First-principles data

At the rev-vdW-DF2 level, BiSbTe3 [P2/m, monoclinic] shows a density of 7.00 g/cc and a ΔE vs. competing phases of 0 meV atom⁻¹.

According to r²SCAN+rVV10, the Ti3C2Cl2–1L MoTe2 interface has a work of separation without relaxation of 0.263 J/m², an equilibrium interlayer distance d_eq of 3.63 Å, a contact work function of 4.51 eV and a shift of the vacuum level caused by the 2D overlayer of 0.0773 eV.

At the r²SCAN level, Ti2Rh5As [Pbam] shows a Ti 3d electron count per atom (filled states) of 2.7, an E_F-referenced center of mass of the occupied Ti 3d partial DOS of -3.14 eV, a Rh 4d electron count per atom (filled states) of 8.3, an E_F-referenced center of mass of the occupied Rh 4d partial DOS of -3.23 eV, an As 4s electron count per atom (filled states) of 1.5 and an E_F-referenced center of mass of the occupied As 4s partial DOS of -13.04 eV.

At the GGA-PBEsol level, BaAg2MoS4 [I222, orthorhombic] (remark: not the ground state) shows a DOS near E_F (about ±0.2 eV) of 0.268 states/eV per atom, a spin polarization around the Fermi energy of 26.92 % and a largest local magnetic moment (spin contribution) of 1.048 μ_B.

At the r²SCAN level, Sr3Cu2 [R-3, rhombohedral] shows an atomic volume of 33 Å³/atom.

At the HSE level, CeSm2YN4 [P2/m, monoclinic] (remark: 4f moments left out) shows a maximum absolute local magnetic moment on Ce (atomic-sphere integration) of 0.74 μ_B.

According to r²SCAN+rVV10, C14H14N4 [P-1, triclinic] has a formation energy from the elements of 0.0 eV/atom.

At the r²SCAN level, Zr2WN2 [P4/nmm, tetragonal] shows a formation energy from the elements of -1.5 eV/atom.